Compound; Symmetry; Method; Result
Na4TbY3Te8; R-3m, No. 166; r²SCAN+rVV10; "electron mass m* in the basal (ab) plane 0.41 mₑ; electron effective mass along c 0.64 mₑ"
Sr2Se3; P-1, No. 2; HSE06; electron effective mass 0.33 mₑ